{"formula": "La2Pd5Ga5", "sg": "Pmmm", "xc": "r²SCAN", "unscreened Drude plasma energy [eV]": 4.57, "lowest unscreened intraband plasma energy over electric-field directions [eV]": 4.48, "lowest volume plasmon energy E_p [eV]": 13.04, "−ε′/ε″ (633 nm)": 0.27, "absorptance averaged over the solar spectrum in the opaque limit [%]": 37, "visible light transmittance of a 10 nm film [%]": 34}
{"formula": "WNi12Zn3", "sg": "P4/mmm", "xc": "r²SCAN", "atomic volume [A^3/atom]": 11.2}
{"formula": "LaRuSi2", "sg": "Cmcm", "xc": "SevenNet-0 (machine-learned potential)", "bulk modulus B [GPa]": 102}
{"formula": "LiPtCd2", "sg": "Fm-3m", "xc": "r²SCAN", "density of states at the Fermi level with spin-orbit coupling [per eV per atom]": 0.31}
{"formula": "BaPd2InGa", "sg": "P4/nmm", "xc": "r²SCAN", "occupation n_5p per In atom": 2.1, "indium 5p band centre (filled states only, Fermi level at zero) [eV]": -2.79, "occupation n_4s per Ga atom": 1.4, "gallium 4s band centre (filled states only, Fermi level at zero) [eV]": -6.34, "occupation n_4p per Ga atom": 2.2, "gallium 4p band centre (filled states only, Fermi level at zero) [eV]": -2.47}
{"formula": "Au2CuSn3", "sg": "P312", "case": "neutral tin self-interstitial (Sn_i), 36-atom cell, μ_i = μ_i(pure element)", "xc": "HSE", "remark": "doubtful: it includes the strain energy of another functional's geometry", "E_form [eV]": 1.15}
{"formula": "In6IrO12", "sg": "R-3", "xc": "r²SCAN", "largest sphere-integrated spin magnetic moment [Bohr magnetons]": 1.14}
{"formula": "Sr2NI (strontium nitride iodide)", "sg": "R-3m", "case": "(0001) facet", "xc": "r²SCAN", "specific surface energy [J/m^2]": 0.41}
{"formula": "Ca2CuTcO6", "sg": "P21/c", "xc": "r2SCAN+U", "EFG V_zz (Ca) [×10²¹ V/m²]": -2.43, "Ca-site field-gradient asymmetry parameter": 0.72, "magnitude of the Ca quadrupole coupling constant [MHz]": 2.40, "frequency of the uppermost Ca NQR line [MHz]": 0.485, "EFG V_zz (Cu) [×10²¹ V/m²]": 14.3, "Cu-site field-gradient asymmetry parameter": 0.92}
{"formula": "RbSnBr2F", "sg": "P21/m", "xc": "r2SCAN+rVV10", "hole effective mass at 19° from the c axis [m_e]": 0.64, "b-axis hole mass m_h,b [m_e]": 0.95, "hole effective mass at 19° from the normal to the bc plane [m_e]": 5.3}
{"formula": "tennantite (Cu12As4S13)", "case": "neutral vacant copper site (Va_Cu), Wyckoff position 12e at (0.22, 0, 0), Cu-rich limit", "xc": "r²SCAN", "formation energy before geometry optimization [eV]": 0.68}
{"formula": "BaPb2Ti2O7", "sg": "R32", "xc": "r²SCAN", "EFG V_zz (Ba) [×10²¹ V/m²]": -3.92, "Ba-site field-gradient asymmetry parameter": 0.00, "magnitude of the Ba quadrupole coupling constant [MHz]": 22.3, "frequency of the uppermost Ba NQR line [MHz]": 11.2, "EFG V_zz (Pb) [×10²¹ V/m²]": -29.7, "Pb-site field-gradient asymmetry parameter": 0.00}
{"formula": "KRhPbH6", "sg": "F-43m", "xc": "r2SCAN shifted to the HSE06 gap", "absorption threshold for vertical transitions at α = 10 μm⁻¹ [eV]": 4.06, "direct absorption coefficient at 589 nm [per μm]": 0.00, "maximum theoretical PV efficiency for a 0.5-micrometer-thick absorber (direct absorption only) [%]": 3.5}
{"formula": "AgGeSbSe3", "sg": "P21/c", "case": "(111) facet", "xc": "r²SCAN", "specific surface energy [J/m^2]": 0.15}
{"formula": "MnCu4Au", "sg": "Cmmm", "xc": "r²SCAN", "calculated E_gap [eV]": 0.00}
{"formula": "Ti5Rh3", "sg": "P4/mmm", "case": "hafnium substituting for titanium (Hf_Ti) (site 1 of 3), 1 in every 20 substituted", "xc": "r2SCAN+SOC", "remark": "doubtful: it includes the strain energy of another functional's geometry", "ΔE_sub [eV]": 0.04}
{"formula": "ZrTaGa2", "sg": "Pnma", "xc": "r²SCAN", "imaginary part of the dielectric constant due to interband transitions at 0.5 eV": 49, "imaginary part of the dielectric constant due to interband transitions at 0.75 eV": 41, "imaginary part of the dielectric constant due to interband transitions at 1 eV": 31, "imaginary part of the dielectric constant due to interband transitions at 1.25 eV": 26, "imaginary part of the dielectric constant due to interband transitions at 1.5 eV": 25, "imaginary part of the dielectric constant due to interband transitions at 2 eV": 21}
{"formula": "Tl2CdGeO4", "sg": "Pmn21", "xc": "r2SCAN+SOC", "spin-splitting energy ΔE (VB) [meV]": 0.00, "VB spin-splitting coefficient α [eV Å]": 0.14, "magnitude of the conduction-band spin splitting [meV]": 0.00}
{"formula": "Y2Zn2InAl", "sg": "Cm", "xc": "r²SCAN", "shortest Zn–Al distance [Å]": 2.59, "shortest Zn–In distance [Å]": 2.69, "shortest Y–Zn distance [Å]": 2.99}
{"formula": "SrSnP2O8", "sg": "P-3", "xc": "SevenNet-l3i5 (machine-learned potential)", "bulk modulus B [GPa]": 46}
{"formula": "LiPaSnS4", "sg": "Imma", "xc": "r2SCAN+rVV10", "EFG V_zz (Li) [×10²¹ V/m²]": 0.045, "Li-site field-gradient asymmetry parameter": 0.01, "magnitude of the Li quadrupole coupling constant [MHz]": 0.043, "frequency of the uppermost Li NQR line [MHz]": 0.022, "EFG V_zz (Sn) [×10²¹ V/m²]": 2.00, "Sn-site field-gradient asymmetry parameter": 0.11}
{"formula": "Ti2Pd2Pt", "sg": "Cmcm", "xc": "r²SCAN", "mean imaginary part of the interband dielectric function from 800 to 2500 nm": 30}
{"formula": "Zn3V4(PO4)6", "sg": "P-1", "case": "(01-1) facet, outermost layer 2 O, subsurface P, VO2, PO, 2 O, V, PO2, ZnO and O, from the bulk band edges", "xc": "r2SCAN+U", "surface ionization energy [eV]": 6.80}
{"formula": "Hf4RuRh3", "sg": "I4/mmm", "xc": "r²SCAN", "atomic volume [A^3/atom]": 17.1}